{"compound": "Pd3In2Ga2", "space_group": "Immm", "method": "DFT (r2SCAN)", "lightness (L*)": 82, "a*": -2, "colour coordinate b*": 10, "chroma (C*ab)": 10}
{"compound": "tetragonal KAgO(110)/orthorhombic Ta3N5(001) heterojunction", "method": "r2SCAN+rVV10 with HSE06 band edges", "valence band offset of KAgO with respect to Ta3N5 [eV]": -2.01, "conduction band offset of KAgO with respect to Ta3N5 [eV]": -1.28}
{"compound": "tetragonal HfRuIn5", "space_group": "P4/mmm, #123", "method": "PET-OMat-S (machine-learned potential)", "lowest zone-centre optic mode frequency (negative when imaginary) [cm⁻¹]": 70.19}
{"compound": "triclinic C16H32CoN6O14", "space_group": "P-1, #2", "method": "r2SCAN+rVV10", "hull distance [meV atom⁻¹]": 154, "cohesive energy Ec [eV atom⁻¹]": 4.50, "calculated density [g/cm^3]": 1.67}
{"compound": "hexagonal Ti4AuSiN2", "space_group": "P-6m2, #187", "method": "DFT (r2SCAN)", "σ_abs/V for a small spherical nanoparticle in water at λ = 400–700 nm [μm²/μm³]": 16, "σ_abs/V for a small spherical nanoparticle in water at λ = 700–1350 nm [μm²/μm³]": 4.3}
{"compound": "GdCo2B6", "space_group": "Immm", "method": "DFT (r2SCAN)", "bulk modulus [GPa]": 238}
{"compound": "orthorhombic VWCr14", "space_group": "Cmmm, #65", "method": "DFT (r2SCAN)", "net spin moment [μ_B/atom]": 0.01}
{"compound": "tetragonal Sc5Pt4In", "space_group": "P4/mmm, #123", "method": "DFT (r2SCAN)", "reflectance at a wavelength of 450 nm [%]": 28, "reflectance at a wavelength of 550 nm [%]": 46, "reflectance at a wavelength of 633 nm [%]": 53, "reflectance at a wavelength of 650 nm [%]": 55}
{"compound": "C12H8Br2AgN4", "space_group": "P-1", "method": "rVV10", "remark": "doubtful: a missing or small moment may come from starting with too little spin, or none", "DOS within ~0.4 eV of EF [states/eV per atom]": 0.104}
{"compound": "La2Co2GaC", "space_group": "Immm", "method": "DFT (r2SCAN)", "d ln μ/d ln V of the magnetic moment μ": 5.18, "bulk modulus [GPa]": 85.3}
{"compound": "tetragonal Sn(100)/cubic NiSi2(111) interface", "method": "r2SCAN+rVV10", "interfacial work of separation [J/m2]": 1.37, "closest atomic contact across the interface [Å]": 2.72, "contact potential difference (CPD) [eV]": -0.46}
{"compound": "monoclinic Al2MoSe4", "space_group": "C2/c, #15", "method": "r2SCAN+rVV10", "average volume per atom [Å³/atom]": 25.0}
{"compound": "Ag3VO4", "space_group": "Pmn21", "method": "DFT (r2SCAN)", "average QTAIM charge of Ag [e]": 0.69, "average QTAIM charge of V [e]": 2.22, "average QTAIM charge of O [e]": -1.07}
{"compound": "monoclinic BiSb2S5", "space_group": "C2/m, #12", "method": "HSE06+D3", "net spin moment [μ_B/atom]": 0.00}
{"compound": "orthorhombic RbLiNpSe3", "space_group": "Cmcm, #63", "method": "r2SCAN+rVV10", "theoretical Eg^dir [eV]": 0.85}
{"compound": "Ti3Pt", "space_group": "Pm-3n", "method": "PBEsol+DMFT", "largest paramagnetic-state d-shell local moment at long times [μB]": 0.208, "highest instantaneous on-site magnetic moment of the d electrons [μB]": 1.642, "m*/m_band": 1.208}